At the r²SCAN+rVV10 level, Si1 Sr1 Zn1 (P63/mmc, #194) shows a total spin moment of 0.00 μB/formula unit.
At the r2SCAN level, O6 Pt1 Ti2 (C2/c, #15) shows a magnetic moment per formula unit of 0.00 μB.
According to r²SCAN+rVV10, K2 Np2 S6 U1 (C2/m, #12) has a magnetic moment per formula unit of 2.00 μB.
According to r2SCAN, Br5 Li4 Sc1 Te1 (C2/m, #12) has a total magnetic moment of 0.00 μB/formula unit.
According to N12-SX, K1 O3 Ru1 (P21/c, #14) (remark: another spin order may be lower) has a total magnetic moment per formula unit of 1.0 μB.
At the N12 level, Cr1 Se6 Zr3 (R-3, #148) (remark: another spin order may be lower) shows a net moment of 2.40 μB/formula unit.
At the LDA level, TaNbMn (Imma) (remark: another spin order may be lower) shows a magnetic moment of 0.79 μB/formula unit.
According to r2SCAN, Mg6 Pt5 Zn1 (P2/m, #10) has a magnetic moment of 0.00 μB per formula unit.
According to PBEsol, Ba2 In1 O6 Os1 (Fm-3m, #225) (remark: not the ground state) has a total spin moment of 3.00 μB per formula unit.
According to r2SCAN, 12R-Ba4PrMn3O12 (remark: 4f moments left out; the magnetic order is undecided) has a total spin moment per formula unit of 0.00 μB.
At the vdW-DF3-opt2 level, Ni2 Sn1 Ti1 (Fm-3m, #225) shows a magnetic moment of 0.00 μB per formula unit.
According to r²SCAN+rVV10, Cs1 Cu1 Lu2 Se3 Te1 (Cmc21, #36) has a magnetic moment of 0.00 μB/formula unit.
At the HSE06 level, Cu1 F6 Mo1 (R-3, #148) (remark: doubtful; another spin order may be lower) shows a total magnetic moment per formula unit of 1.00 μB.
According to BEEF-vdW, F5 K2 Mo1 O1 (I4mm, #107) (remark: another spin order may be lower) has a net magnetic moment of 1.00 μB per formula unit.
At the r2SCAN level, F8 Mg1 Na12 Te3 (I-43m, #217) shows a total spin moment of 0.00 μB/formula unit.
According to revPBE, Ba1 Ca1 Fe1 Nb1 O6 (F-43m, #216) (remark: another spin order may be lower) has a magnetic moment per formula unit of 4.97 μB.